DFT results

r²SCAN+rVV10 run on tetragonal zirconia(001) on top of monoclinic HZO(001) [ferroelectric hafnia (100)] finished: work of separation = 3.48 J/m², shortest distance across = 2.13 Å, interface dipole = -0.139 eV
r²SCAN+rVV10 run on tetragonal copper indium sulfide (101) on top of tetragonal copper gallium diselenide (101), lattice match 2 finished: work of separation = 1.39 J/m², shortest distance across = 2.26 Å, interface dipole = 0.22 eV
r²SCAN+rVV10 run on body-centered tetragonal indium(101) on top of cubic cobalt monosilicide (110), lattice match 4 finished: work of separation = 1.70 J/m², shortest distance across = 2.64 Å, contact potential = -1.14 eV
r²SCAN+rVV10 run on CoNiTe4 bilayer (remark: this method failed a lab check: work of separation) finished: work of separation = 0.707 J/m²
r²SCAN+rVV10 run on R-3m Bi(01-12) on F-43m BAs(110) (remark: this method failed a lab check: work of separation) finished: work of separation = 0.86 J/m²
r²SCAN+rVV10 run on rhombohedral boron(10-11) on top of orthorhombic germanium monosulfide (100) finished: work of separation = 2.11 J/m², shortest distance across = 1.92 Å, interface dipole = 1.23 eV
r²SCAN+rVV10 run on cubic sodium fluoride (100) on top of cubic silicon(110), lattice match 2 finished: work of separation = 0.393 J/m², shortest distance across = 1.70 Å, interface dipole = -1.98 eV
r²SCAN+rVV10 run on bcc tungsten(110) on top of cubic hafnium oxide (111) (remark: this method failed a lab check: work of separation) finished: work of separation = 1.60 J/m²
r²SCAN+rVV10 run on cubic cadmium selenide (100) on top of tetragonal bismuth oxyiodide (001) finished: work of separation = 0.213 J/m², shortest distance across = 3.46 Å, interface dipole = 0.389 eV
r²SCAN+rVV10 run on α-BaCu2S2(100) on top of cubic magnesium sulfide (100) finished: work of separation = 0.892 J/m², shortest distance across = 2.24 Å, interface dipole = 1.16 eV
r²SCAN+rVV10 run on orthorhombic barium titanate (010) on top of hexagonal InGaO3(11-20) finished: work of separation = 1.43 J/m², shortest distance across = 1.90 Å, interface dipole = 0.222 eV
r²SCAN+rVV10 run on hexagonal tantalum diboride (0001) on top of cubic PdCu3(111) finished: work of separation = 4.51 J/m², shortest distance across = 2.51 Å, contact potential = 0.02 eV
r²SCAN+rVV10 run on rhombohedral Ba3Nb2O8(01-12) on top of cubic silicon(100), lattice match 2 finished: work of separation = 1.17 J/m², shortest distance across = 1.69 Å, interface dipole = -1.42 eV
r²SCAN+rVV10 run on rhombohedral bismuth telluride (0001) on top of rhombohedral Bi4Te3(10-14) finished: work of separation = 0.277 J/m², shortest distance across = 3.43 Å, interface dipole = 0.245 eV
r²SCAN+rVV10 run on hexagonal ScAl3C3(0001) on top of rhombohedral aluminum carbide (0001) finished: work of separation = 2.17 J/m², shortest distance across = 2.10 Å, interface dipole = -0.478 eV
r²SCAN+rVV10 run on cubic yttrium dihydride (111) on top of cubic YPo(100), lattice match 2 finished: work of separation = 0.659 J/m², shortest distance across = 2.27 Å, contact potential = -0.320 eV
r²SCAN+rVV10 run on bismuth(0001) deposited on ThH2-type diplatinum silicide (112) finished: work of separation = 1.25 J/m², contact angle = 0 degrees, spacing = 2.59 Å
r²SCAN+rVV10 run on F-43m ZnTe(111)B on P-3m1 CaI2(0001) finished: work of separation = 0.220 J/m², shortest distance across = 2.79 Å, interface dipole = 1.18 eV
r²SCAN+rVV10 run on orthorhombic copper antimony disulfide (001) on top of cubic strontium zirconate (100) finished: work of separation = 0.78 J/m², shortest distance across = 1.96 Å, interface dipole = 1.10 eV
r²SCAN+rVV10 run on Pnma TiSi(210) on I41/a HfGeO4(001) (remark: this method failed a lab check: work of separation) finished: work of separation = 1.26 J/m²
r²SCAN+rVV10 run on hexagonal niobium diselenide (0001) on top of tetragonal CuBSe2(110) (remark: this method failed a lab check: work of separation) finished: work of separation = 0.27 J/m²
r²SCAN+rVV10 run on rhombohedral alumina(01-12) on top of trigonal calcium magnesium nitride (10-11), lattice match 2 finished: work of separation = 1.58 J/m², shortest distance across = 1.92 Å, interface dipole = 1.56 eV
r²SCAN+rVV10 run on M'-GdTaO4(010) on top of trigonal BaMg2P2(0001) finished: work of separation = 0.866 J/m², shortest distance across = 2.00 Å, interface dipole = -0.180 eV
r²SCAN+rVV10 run on hexagonal Nb5N6(10-10) on top of tetragonal dihafnium silicide (101) finished: work of separation = 3.81 J/m², shortest distance across = 2.11 Å, contact potential = 0.0799 eV
r²SCAN+rVV10 run on Pm-3n Nb3Ge(110) on Fm-3m Cu(110), fit 2 finished: work of separation = 4.09 J/m², shortest distance across = 2.58 Å, contact potential = -0.832 eV
r²SCAN+rVV10 run on orthorhombic disilicon dinitride oxide (110) on top of anti-Ruddlesden-Popper Ca4P2O(001) finished: work of separation = 1.66 J/m², shortest distance across = 2.23 Å, interface dipole = 1.47 eV
r²SCAN+rVV10 run on hexagonal NdGa2(10-12) on top of cubic chromium nitride (100) (remark: this method failed a lab check: work of separation) finished: work of separation = 2.00 J/m²
r²SCAN+rVV10 run on tetragonal barium ditelluride (100) on top of cubic lead selenide (111) finished: work of separation = 0.50 J/m², shortest distance across = 3.22 Å, interface dipole = 0.21 eV
r²SCAN+rVV10 run on fcc silver(100) on top of monoclinic zirconia(110) (remark: this method failed a lab check: work of separation) finished: work of separation = 0.930 J/m²
r²SCAN+rVV10 run on MAX-phase Ti2AlN(0001) on top of cubic rubidium calcium fluoride (110) (remark: this method failed a lab check: work of separation) finished: work of separation = 1.41 J/m²
r²SCAN+rVV10 run on cubic PtAl(100) on top of hexagonal scandium diboride (10-11) finished: work of separation = 2.67 J/m², shortest distance across = 2.20 Å, contact potential = 0.743 eV
r²SCAN+rVV10 run on cubic potassium hexachloroplatinate (100) on top of tetragonal hafnium oxide (001) finished: work of separation = 0.258 J/m², shortest distance across = 2.84 Å, interface dipole = -1.49 eV